Ga₃ZnON₃ in P1, point defect S_N, site 1a at 0.15 0.33 0.44, in equilibrium with the phases into which the crystal would decompose
functional: r²SCAN with HSE06 band edges
remark: further charges may be stable
formation energy with Fermi level at valence band top (charge 0): 2.47 eV